Computed values

formula, symmetry, case, theory, remark, result, experiment
2H-CuAlO2, P63/mmc, "temperature: 300, grain: 1000", r2SCAN, -, "highest principal lattice thermal conductivity (LTC) at room temperature from an r2SCAN phonon BTE calculation 79.73 W/mK; κL (avg., isotopically pure, 300 K, r2SCAN-BTE) 64.65 W/mK; proportion of heat-carrying phonon scattering due to four-phonon interactions in an r2SCAN BTE calculation at room temperature 7.5 %; phonon mean-free-path at a normalised accumulated thermal conductivity of 0.5 at room temperature (Peierls–Boltzmann equation, r²SCAN) 74.8 nm; phononic thermal conductivity κph parallel to the crystallographic a axis at room temperature from the BTE at the r2SCAN level 55.61 W/mK; component of the lattice thermal conductivity tensor along b at room temperature (DFT-r2SCAN, BTE) 55.61 W/mK", "CuAlO2 (delafossite, R-3m): thermal conductivity = 3.5 W/(m K) (298 K, bulk material)"
HfAuAl2, P4/mmm, -, r2SCAN, -, E_f -0.5 eV/atom, -
NdOI, P4/nmm, -, r2SCAN+rVV10, 4f levels left out, calculated energy gap 4.0 eV, -
Ti2MnRh2CuAl2, #115, -, r2SCAN, -, EFG tensor eigenvalue Vzz for Al -0.77 ×10²¹ V/m²; Al quadrupolar asymmetry parameter ηQ 0.59; Al quadrupolar coupling constant CQ (absolute value) 2.71 MHz; highest nuclear quadrupole resonance frequency of aluminum 0.769 MHz, -
GeSi3C3Sn, #156, -, r2SCAN, -, cell volume per atom 14 Å3/atom, -
GaAl2Sb3, #9, "O replacing Sb, 4a (0.12, 0.25, 0.88)", r2SCAN+rVV10 with HSE06 band edges, further charges may be stable, zero-phonon line energy E_ZPL for capture of an electron by the defect with charge +1 0.99 eV; E_rel (e⁻ capture at q = +1) 0.37 eV; mean phonon energy of the q → q − 1 electron-capture transition with q = +1 15 meV; lower limit of the Huang-Rhys parameter for electron capture at q = +1 25.1; classical barrier for nonradiative electron capture in the +1 charge state 0.25 eV; emission peak energy for radiative electron capture in charge state +1 0.62 eV, -
Mn2VGe, #123, -, r2SCAN, -, modulus of rigidity (G) 60.9 GPa; Young's modulus of elasticity 150 GPa; Poisson's ratio σ 0.23; theoretical density 6.88 g/cm^3; K 93.9 GPa; universal anisotropy index A^U 2.0, -
Al4SiC4, P63mc, -, r2SCAN shifted to the HSE06 gap, -, "calculated E_onset − Eg 1.74 eV; direct absorption edge (α = 10 μm⁻¹) 4.30 eV; α_direct at λ = 589 nm 0.00 per μm; ideal solar cell efficiency η (thickness L = 0.5 μm, direct absorption) 2.3 %", -
film of rhombohedral Zr3O (0001) on rhombohedral Bi2Te3 (0001), -, -, r2SCAN+rVV10, -, shortest film–substrate distance 2.82 angstrom, -
UBr2F, #160, -, r2SCAN+rVV10, -, effective density of states in the valence band at room temperature 1.6e+21 cm⁻³; energy offset ΔE to the next same-spin valence band 0.16 eV, -
TaNi, #129, -, PBEsol, -, lowest zone-centre optic mode frequency (negative when imaginary) 141.0 cm⁻¹; phonon contribution to the basal-plane electrical resistivity at room temperature 13.10 μΩ-cm; phonon contribution to the c-axis resistivity at room temperature 19.46 μΩ-cm; electron-phonon mass enhancement parameter λ 0.323; electron mean free path at room temperature 8.212 nm, -
LiUO2(PO4)·4H2O, #85, -, r2SCAN shifted to the HSE06 gap + spin-orbit coupling, -, "direct absorption edge (α = 1 μm⁻¹) 4.56 eV; calculated E_onset − Eg 0.00 eV; direct absorption edge (α = 10 μm⁻¹) 5.35 eV; α_direct at λ = 589 nm 0.00 per μm; ideal solar cell efficiency η (thickness L = 0.5 μm, direct absorption) 0.0 %", -